compound & symmetry & functional & result \\
\hline
Y3Te4 & I4/mmm & r²SCAN+rVV10 & PDOS(EF) of yttrium 4d orbitals per eV per atom of Y 0.56; PDOS(EF) of tellurium 5s orbitals per eV per atom of Te 0.002; PDOS(EF) of tellurium 5p orbitals per eV per atom of Te 0.056 \\
Rb3CuMn2Br9 & P-3m1 & r²SCAN+U+rVV10 & PDOS(EF) of copper 3d orbitals per eV per atom of Cu 0.78; PDOS(EF) of manganese 3d orbitals per eV per atom of Mn 0.074; PDOS(EF) of bromine 4p orbitals per eV per atom of Br 0.12 \\
Zr4Fe2In5 & P2/m & r2SCAN & PDOS(EF) of zirconium 4d orbitals per eV per atom of Zr 0.59; PDOS(EF) of iron 3d orbitals per eV per atom of Fe 0.47; PDOS(EF) of indium 5s orbitals per eV per atom of In 0.025; PDOS(EF) of indium 5p orbitals per eV per atom of In 0.26 \\
RhPt2 & P-3m1 & r2SCAN & PDOS(EF) of rhodium 4d orbitals per eV per atom of Rh 1.37; PDOS(EF) of platinum 5d orbitals per eV per atom of Pt 0.97 \\
PdPtAl & P63/mmc & r2SCAN & PDOS(EF) of palladium 4d orbitals per eV per atom of Pd 0.15; PDOS(EF) of platinum 5d orbitals per eV per atom of Pt 0.18; PDOS(EF) of aluminum 3p orbitals per eV per atom of Al 0.19 \\
Y2IrAgC & P4/mmm & r2SCAN & PDOS(EF) of yttrium 4d orbitals per eV per atom of Y 0.36; PDOS(EF) of iridium 5d orbitals per eV per atom of Ir 0.21; PDOS(EF) of silver 4d orbitals per eV per atom of Ag 0.030; PDOS(EF) of carbon 2p orbitals per eV per atom of C 0.071 \\
Rh2AsO6 & Pnnm & r2SCAN & PDOS(EF) of rhodium 4d orbitals per eV per atom of Rh 0.99; PDOS(EF) of arsenic 4s orbitals per eV per atom of As 0.013; PDOS(EF) of arsenic 4p orbitals per eV per atom of As 0.016; PDOS(EF) of oxygen 2p orbitals per eV per atom of O 0.28 \\
Ta6MnGa2 & P-62m & r2SCAN & PDOS(EF) of tantalum 5d orbitals per eV per atom of Ta 0.59; PDOS(EF) of manganese 3d orbitals per eV per atom of Mn 0.62; PDOS(EF) of gallium 4s orbitals per eV per atom of Ga 0.006; PDOS(EF) of gallium 4p orbitals per eV per atom of Ga 0.12 \\
Ca2Au3Sb & Fmmm & r2SCAN & PDOS(EF) of calcium 3d orbitals per eV per atom of Ca 0.33; PDOS(EF) of gold 5d orbitals per eV per atom of Au 0.070; PDOS(EF) of antimony 5s orbitals per eV per atom of Sb 0.022; PDOS(EF) of antimony 5p orbitals per eV per atom of Sb 0.41 \\
Fe2Si3 & P-3m1 & r2SCAN & PDOS(EF) of iron 3d orbitals per eV per atom of Fe 1.18; PDOS(EF) of silicon 3p orbitals per eV per atom of Si 0.14 \\
Ca3Pd2Ag3 & P-62m & r2SCAN & PDOS(EF) of calcium 3d orbitals per eV per atom of Ca 0.33; PDOS(EF) of palladium 4d orbitals per eV per atom of Pd 0.13; PDOS(EF) of silver 4d orbitals per eV per atom of Ag 0.038 \\
LuNiOsSi2 & I-4m2 & r2SCAN & PDOS(EF) of lutetium 5d orbitals per eV per atom of Lu 0.51; PDOS(EF) of lutetium 4f orbitals per eV per atom of Lu 0.003; PDOS(EF) of nickel 3d orbitals per eV per atom of Ni 0.28; PDOS(EF) of osmium 5d orbitals per eV per atom of Os 0.47; PDOS(EF) of silicon 3p orbitals per eV per atom of Si 0.17 \\